Within r2SCAN, hexagonal Ni6ZnSn in P-6m2, hexagonal is found to have a unit cell volume of 94.72 Å³, a number of atoms in the cell of 8 and a volume per atom of 11.84 Å³. tetragonal GeSc2Se4 in I-4m2, tetragonal was studied in PBE, where its unit cell volume equals 332.2 Å³ and its number of formula units Z equals 2. Within r2SCAN, orthorhombic IrSiP in Pmn21, orthorhombic is found to have a unit-cell volume (6 atoms) of 91.02 Å³. tetragonal Cd9Li in P4/mmm, tetragonal was studied in MACE-MPA-0 (machine-learned potential), where its unit cell volume equals 217.3 Å³ and its number of formula units Z equals 1. Within LDA, tetragonal AgPd2Sn in P4/mmm, tetragonal is found to have a cell volume of 63.46 Å³ and a number of formula units Z of 1. cubic Rb4Sn in Im-3m, cubic was studied in r2SCAN, where its unit cell volume equals 702.1 Å³, its number of formula units Z equals 2 and its volume per atom equals 70.21 Å³. Within r²SCAN-L, tetragonal LiScAgGa in I-4m2, tetragonal is found to have a cell volume V (Z = 2) of 132.7 Å³. monoclinic Ti4SnS10 in C2/m, monoclinic was studied in r²SCAN+D3(BJ), where its unit cell volume equals 600.2 Å³, its number of atoms in the cell equals 30 and its volume per atom equals 20.01 Å³. Within PBEsol, rhombohedral ScInAl2O6 in R3, rhombohedral is found to have a conventional cell volume (hexagonal axes, 30 atoms) of 309.3 Å³. Within r²SCAN+rVV10, monoclinic RbScP2S7 in C2, monoclinic is found to have a unit cell volume (22 atoms) of 544.9 Å³. Tl2NiPdCl6 in Fm-3m was studied in r²SCAN+rVV10, where its volume of the unit cell equals 910.4 Å³ and its number of formula units Z equals 4. cubic LaRhBi in F-43m, cubic was studied in r2SCAN, where its unit cell volume equals 322.6 Å³, its number of formula units Z equals 4 and its volume per atom equals 26.88 Å³. Within r²SCAN-L, ZrAu in P4/nmm is found to have a conventional cell volume of 80.68 Å³ and a number of formula units Z of 2. hexagonal PuRh3B2 in P6/mmm, hexagonal was studied in PBEsol, where its cell volume (Z = 1) equals 77.19 Å³ and its volume per atom equals 12.87 Å³. Within r2SCAN, SrC6F in P63/mmc is found to have a unit cell volume (Z = 2) of 172.3 Å³. KCu4S3 in P4/mmm was studied in PET-OMat-S (machine-learned potential), where its unit cell volume equals 140.7 Å³, its number of formula units Z equals 1 and its volume per atom equals 17.59 Å³. Within MACE-MPA-0 (machine-learned potential), AgCaAsS4 in I-4 is found to have a unit cell volume (14 atoms) of 366.5 Å³. Within LDA, monoclinic AsTe2 in C2/m, monoclinic is found to have a cell volume (12 atoms) of 329.4 Å³. monoclinic scandium aluminate (ScAlO3) in C2/m, monoclinic was studied in PBE, where its unit-cell volume (Z = 4) equals 213.4 Å³. Within PET-MAD-S 1.6 (machine-learned potential), alpha-cristobalite SiO2 in P43212 is found to have a unit cell volume of 172.4 Å³ and a number of atoms in the cell of 12. cubic Co3Al in Pm-3m, cubic was studied in PET-OMat-S (machine-learned potential), where its volume of the unit cell equals 45.58 Å³ and its number of atoms in the cell equals 4. Within PBE, monoclinic Mg3Zn5S8 in Pm, monoclinic is found to have a cell volume of 356.4 Å³, a number of formula units Z of 1 and a volume per atom of 22.28 Å³. Within r²SCAN+rVV10, monoclinic Ga3N2O2F11 in C2/c, monoclinic is found to have a unit-cell volume (72 atoms) of 846.7 Å³. zircon-type yttrium arsenate was studied in r2SCAN, where its unit cell volume equals 315.8 Å³ and its number of atoms in the cell equals 24. rhombohedral BaTl2Se2O8 in R-3m, rhombohedral was studied in HISS+SOC, where its conventional cell volume (hexagonal axes) equals 675.1 Å³ and its number of formula units Z equals 3. Within HSE03, Ti2NbCN2 in Imm2 is found to have a volume of the conventional unit cell (12 atoms) of 119.7 Å³ and a volume per atom of 9.975 Å³. Within MS2, rhombohedral potassium niobate is found to have a unit cell volume (hexagonal axes, Z = 3) of 196.0 Å³. Within SevenNet-0 (machine-learned potential), tetragonal CaSc2AlO in P4/mmm, tetragonal is found to have a cell volume of 93.11 Å³ and a number of formula units Z of 1. tetragonal Mg5Se4Te in I4/m, tetragonal was studied in HSE06, where its volume of the unit cell equals 429.4 Å³ and its number of atoms in the cell equals 20. cubic zirconium nitride fluoride (ZrNF) in F-43m, cubic was studied in PET-OMat-S (machine-learned potential), where its cell volume (Z = 4) equals 141.1 Å³. orthorhombic ZrNiCu2 in Cmcm, orthorhombic was studied in r2SCAN, where its volume of the conventional unit cell (Z = 4) equals 223.7 Å³. Within PBE+D3, orthorhombic CsCu2Br3 in Cmcm, orthorhombic (remark: doubtful: it relaxed to a cell whose proportions differ from the given one's by over 8%) is found to have a cell volume V (Z = 4) of 703.6 Å³.